DFT results

Crystal  Symmetry  Functional  Result
Y₂ZnIn  P4/mmm  DFT-r2SCAN  unscreened plasma energy of free electrons 3.62 eV; least unscreened plasma energy over polarisations 3.36 eV; lowest plasmon 12.64 eV; plasmonic quality −ε1/ε2 at 633 nm 0.00; sunlight absorbed by an opaque piece 45 %; daylight through a 10 nm film 21 %
Ca₂PdZn  P4/mmm  DFT-r2SCAN  unscreened plasma energy of free electrons 5.97 eV; least unscreened plasma energy over polarisations 5.28 eV; lowest plasmon 10.11 eV; plasmonic quality −ε1/ε2 at 633 nm 1.2; sunlight absorbed by an opaque piece 31 %; daylight through a 10 nm film 52 %
ZrAgZnIn  Pmmm  DFT-r2SCAN  unscreened plasma energy of free electrons 4.70 eV; least unscreened plasma energy over polarisations 4.39 eV; lowest plasmon 12.89 eV; sunlight absorbed by an opaque piece 47 %; daylight through a 10 nm film 34 %; width of hyperbolic range 0.00 eV
Zr4NbC5  I4/mmm  DFT-r2SCAN  unscreened plasma energy of free electrons 4.35 eV; least unscreened plasma energy over polarisations 4.26 eV; lowest plasmon 16.41 eV; sunlight absorbed by an opaque piece 53 %; daylight through a 10 nm film 30 %; width of hyperbolic range 0.00 eV